## Fe2HfO4 (I41/a)
r2SCAN meta-GGA results
density: 7.98 g/cm³
energy above competing phases: 180 meV/atom
cohesive energy: 6.13 eV/atom
states at Fermi level: 0.10 per eV per atom

## Ba8LaFe (P-3m1)
r2SCAN meta-GGA results
density: 3.64 g/cm³
cohesive energy: 2.45 eV/atom
states at Fermi level: 0.80 per eV per atom

## Ca2MnTeO6 (Fm-3m)
r²SCAN+U results
density: 4.76 g/cm³
energy above competing phases: 127 meV/atom

## V$_5$GaSb$_2$ (I4/mcm, no. 140)
r2SCAN meta-GGA results
density: 7.22 g/cm³

## ScPt2Sn (Fm-3m)
r2SCAN meta-GGA results
density: 12.98 g/cm³
cohesive energy: 5.59 eV/atom
states at Fermi level: 0.47 per eV per atom

## WReB$_4$ (P$\bar{6}$m2, no. 187)
r2SCAN meta-GGA results
density: 12.31 g/cm³
energy above competing phases: 18 meV/atom
cohesive energy: 7.11 eV/atom
states at Fermi level: 0.26 per eV per atom

## K2NiF4-type Ba2RuO4 (I4/mmm)
r2SCAN meta-GGA results
density: 6.82 g/cm³
energy above competing phases: -18 meV/atom
cohesive energy: 5.40 eV/atom
states at Fermi level: 0.28 per eV per atom

## Fe$_4$NiAl$_8$ (I$\bar{4}$2m, no. 121)
r2SCAN meta-GGA results
density: 4.87 g/cm³
energy above competing phases: 79 meV/atom
cohesive energy: 4.25 eV/atom
states at Fermi level: 0.34 per eV per atom

## anhydrous lithium hydroxide (LiOH) (P6$_3$mc, no. 186)
r²SCAN+rVV10 results
density: 1.51 g/cm³
energy above competing phases: 99 meV/atom
cohesive energy: 3.84 eV/atom
measured: LiOH (P4/nmm): density = 1430 kg/m³, cohesive energy = 1111.1 kJ/mol (298.15 K, atomisation enthalpy at 298 K)

## KAgBr2 (P4/mmm)
DFT (PBEsol) results
density: 4.554 g/cm³
mean distance to the nearest neighbour: 3.027 Å
mean distance from Ag to its 6 nearest neighbours: 3.035 Å
mean distance from K to its 6 nearest neighbours: 3.035 Å

## vacancy-ordered double perovskite Cs2PdBr6 (Fm-3m)
r²SCAN+rVV10 results
density: 4.80 g/cm³
cohesive energy: 2.85 eV/atom

## MnWO4 (I41/a)
r²SCAN+U results
density: 7.25 g/cm³
measured: MnWO4 (huebnerite, P2/c): density = 7.1 g/cm³